First-principles data

compound, symmetry, system, theory, result
CuInGeSe4, I-4, holes, HSE06 + SOC, maximum PF/τ at 300 K 14 ×10¹⁰ W/(m K² s); maximum PF/τ at 600 K 38 ×10¹⁰ W/(m K² s); maximum PF/τ at 900 K 57 ×10¹⁰ W/(m K² s)
Bi3Mg2Sb3O14, R-3m, electron carriers, HSE06 + SOC, maximum S²σ/τ at 300 K for abs(S) ≥ 100 μV/K 3.7 ×10¹⁰ W/(m K² s)
Ta2O5, Pmma, electron carriers, HSE06 + SOC, maximum S²σ/τ at 300 K for abs(S) ≥ 100 μV/K 5.4 ×10¹⁰ W/(m K² s); maximum S²σ/τ at 600 K for abs(S) ≥ 100 μV/K 18 ×10¹⁰ W/(m K² s)
RbBe2(BO3)F2, R32, electron carriers, HSE06 + SOC, maximum PF/τ at 300 K 3.1 ×10¹⁰ W/(m K² s); maximum PF/τ at 600 K 8.7 ×10¹⁰ W/(m K² s); maximum PF/τ at 900 K 16 ×10¹⁰ W/(m K² s)